La₂B₅ (P2₁/c) by r2SCAN → smallest boron–boron separation d_min 1.62 Å, nearest-neighbour La–B distance 2.75 Å
MgRuGe (P4/nmm) by r2SCAN → nearest-neighbour Ru–Ge distance 2.48 Å, nearest-neighbour Mg–Ge distance 2.76 Å
K₄CuAuSb₂ (C2/m) by r²SCAN+rVV10 → nearest-neighbour Cu–Sb distance 2.50 Å, nearest-neighbour Au–Sb distance 2.66 Å, nearest-neighbour K–Sb distance 3.53 Å
Be₂As₂O₇ (C2/c) by r2SCAN → nearest-neighbour Be–O distance 1.59 Å, nearest-neighbour As–O distance 1.64 Å
K₃CuSe₂ (R3̄c) by r²SCAN+rVV10 → nearest-neighbour Cu–Se distance 2.24 Å, nearest-neighbour K–Se distance 3.28 Å
RbNp₂Cl₇ (Cmmm) by r²SCAN+rVV10 → nearest-neighbour Np–Cl distance 2.74 Å, nearest-neighbour Rb–Cl distance 3.68 Å
C4H5CoN9 (P21/c) by r²SCAN+rVV10 → nearest-neighbour N–H distance 1.01 Å, nearest-neighbour C–H distance 1.08 Å, smallest nitrogen–nitrogen separation d_min 1.15 Å, nearest-neighbour C–N distance 1.32 Å, nearest-neighbour Co–N distance 2.06 Å
C₈H₁₄O₄ (P2₁/c) by r²SCAN+rVV10 → nearest-neighbour H–O distance 1.02 Å, nearest-neighbour C–H distance 1.09 Å, nearest-neighbour C–O distance 1.23 Å
Ca₇CuPt₂O₁₂ (C2) by r2SCAN → nearest-neighbour Cu–O distance 1.98 Å, nearest-neighbour Pt–O distance 2.01 Å, nearest-neighbour Ca–O distance 2.27 Å
Ba₃SrS (Pm3̄m) by r²SCAN+rVV10 → nearest-neighbour Ba–S distance 3.17 Å, nearest-neighbour Ba–Sr distance 4.49 Å
Sr2FeGa3 (P63/mmc) by r2SCAN → nearest-neighbour Fe–Ga distance 2.60 Å, nearest-neighbour Sr–Ga distance 3.20 Å
MgCo₄P₁₂O₃₆ (P1) by r²SCAN+U → nearest-neighbour P–O distance 1.47 Å, nearest-neighbour Co–O distance 1.95 Å, nearest-neighbour Mg–O distance 2.05 Å
Cu2ZrS3 (C2/m) by r2SCAN → nearest-neighbour Cu–S distance 2.23 Å, nearest-neighbour Zr–S distance 2.46 Å
C₂₄H₁₆FeN₁₀Se₂ (P1̄) by r²SCAN+rVV10 → nearest-neighbour C–H distance 1.08 Å, nearest-neighbour C–N distance 1.17 Å, smallest nitrogen–nitrogen separation d_min 1.31 Å, nearest-neighbour C–Se distance 1.78 Å, nearest-neighbour Fe–N distance 1.91 Å
Na₄BiIn₃O₈ (R3̄m) by r2SCAN → nearest-neighbour In–O distance 2.22 Å, nearest-neighbour Bi–O distance 2.35 Å, nearest-neighbour Na–O distance 2.38 Å
Ni₄Rh₃Cu (I4/mmm) by r2SCAN → nearest-neighbour Ni–Cu distance 2.56 Å, nearest-neighbour Ni–Rh distance 2.56 Å
Ra4CaSe5 (R-3m) by r²SCAN+rVV10 → nearest-neighbour Ca–Se distance 3.11 Å, nearest-neighbour Ra–Se distance 3.37 Å
LaTiRh₂Al (I4̄m2) by r2SCAN → nearest-neighbour Rh–Al distance 2.53 Å, nearest-neighbour Ti–Rh distance 2.53 Å, nearest-neighbour La–Rh distance 3.21 Å
PaBr₄ (I4₁/amd) by r²SCAN+rVV10 → nearest-neighbour Pa–Br distance 2.83 Å
Sr₂PaCl₈ (C2/m) by r²SCAN+rVV10 → nearest-neighbour Pa–Cl distance 2.60 Å, nearest-neighbour Sr–Cl distance 2.85 Å
GeF₂ (Pnma) by r²SCAN+rVV10 → nearest-neighbour Ge–F distance 1.82 Å
Hf₂NbFe₅B₂ (P4/mbm) by r2SCAN → nearest-neighbour Fe–B distance 2.10 Å, nearest-neighbour Nb–Fe distance 2.55 Å, nearest-neighbour Hf–B distance 2.56 Å
KTlPb₂Br₆ (R3) by r²SCAN+rVV10 → nearest-neighbour Pb–Br distance 3.00 Å, nearest-neighbour K–Br distance 3.25 Å, nearest-neighbour Tl–Br distance 3.30 Å
NiMnF₆ (R3̄) by r²SCAN+U → nearest-neighbour Mn–F distance 1.82 Å, nearest-neighbour Ni–F distance 1.99 Å
TaH₂ (Fm3̄m) by r2SCAN → nearest-neighbour Ta–H distance 1.95 Å
Sc₂Pt₆Al₁₅ (Cmcm) by r2SCAN → nearest-neighbour Pt–Al distance 2.47 Å, nearest-neighbour Sc–Al distance 3.00 Å
BaCuP₂O₇ (P1̄) by r2SCAN → nearest-neighbour P–O distance 1.49 Å, nearest-neighbour Cu–O distance 1.94 Å, nearest-neighbour Ba–O distance 2.70 Å
Bi₂O₃ (Pm) by r2SCAN → nearest-neighbour Bi–O distance 2.14 Å
Mo3C2 (R-3c) by r2SCAN → nearest-neighbour Mo–C distance 2.10 Å
BaMgPtAg (R3m) by r2SCAN → nearest-neighbour Mg–Pt distance 2.70 Å, nearest-neighbour Mg–Ag distance 2.78 Å, nearest-neighbour Ba–Ag distance 3.34 Å
Hf₂(PO₄)₂(SeO₄) (Cc) by r2SCAN → nearest-neighbour P–O distance 1.52 Å, nearest-neighbour Se–O distance 1.62 Å, nearest-neighbour Hf–O distance 1.97 Å
C₁₁H₁₅NO₂ (P2₁) by r²SCAN+rVV10 → nearest-neighbour H–O distance 0.98 Å, nearest-neighbour C–H distance 1.08 Å, smallest carbon–carbon separation d_min 1.39 Å, nearest-neighbour C–N distance 1.46 Å